First-principles data

| Compound | Space group | Theory | Result |
|---|---|---|---|
| CdZnTe2 | R3m | Stillinger-Weber (force field) | volume of the conventional unit cell (hexagonal axes) 744.6 Å³; number of formula units Z 6; volume per atom 31.02 Å³ |
| gamma-SrRh2As2 | - | SevenNet-l3i5 (machine-learned potential) | conventional cell volume 204.0 Å³; number of formula units Z 2; volume per atom 20.40 Å³ |
| ScGaN2 | P3m1 | DFT (r2SCAN) | unit cell volume (80 atoms) 912.0 Å³ |
| AgCuAl2O4 | P-6m2 | vdW-DF-cx | unit cell volume 85.32 Å³; number of atoms in the cell 8 |
| CaLaRh2Ge2 | Pmma | DFT (r2SCAN) | unit cell volume 252.7 Å³; number of formula units Z 2; volume per atom 21.06 Å³ |
| In2Ga3N4Sb | R3m | r²SCAN+SOC | unit cell volume (hexagonal axes, 30 atoms) 496.5 Å³ |
| dhcp Al | P63/mmc | CHGNet 0.3.0 (machine-learned potential) | cell volume 66.34 Å³; number of atoms in the cell 4 |
| PdRh2Nb4Te12 | C2/m | r²SCAN+rVV10 | cell volume V 1013 Å³; number of atoms in the cell 38 |